Computed values

formula; symmetry; functional; cell volume (16 atoms) [Å³]
BiInS2; C2/m; DFT (LDA); 402.4